First-principles data

r²SCAN run on AgAsO2 (C2) finished: cell volume (16 atoms) = 266.9 Å³
PBEsol run on rhombohedral K4PdP2 (R-3m) finished: cell volume (hexagonal axes, 21 atoms) = 693.1 Å³
r²SCAN run on C40 VSi2 finished: cell volume = 112.4 Å³, number of atoms in the cell = 9, volume per atom = 12.49 Å³
HSE06 run on orthorhombic MgCd2Se3 (Imm2) finished: cell volume = 336.4 Å³, number of atoms in the cell = 12
PBEsol run on Zr3Ta2BeGa3 (P63/mcm) finished: cell volume (18 atoms) = 305.6 Å³
vdW-DF3-opt1 run on tetragonal MoAgGa2 (P4/mmm) finished: cell volume (Z = 1) = 61.02 Å³, volume per atom = 15.26 Å³
r2SCAN+rVV10 run on cubic Ca3MgTe4 (Pm-3m) finished: cell volume (8 atoms) = 245.6 Å³
vdW-DF2 run on rhombohedral PbCdSe2 (R3m) finished: cell volume (hexagonal axes) = 894.7 Å³, number of formula units Z = 6
rev-vdW-DF2 run on trigonal Si3C2Ge (P3m1) finished: cell volume = 166.4 Å³, number of formula units Z = 2
r²SCAN run on tetragonal NdRhIn5 (P4/mmm) finished: cell volume (7 atoms) = 164.1 Å³, volume per atom = 23.44 Å³
r²SCAN run on orthorhombic MgCN2 (Pnma) finished: cell volume = 169.0 Å³, number of atoms in the cell = 16
PBEsol run on L12-ordered Ni3Co finished: cell volume = 41.58 Å³, number of atoms in the cell = 4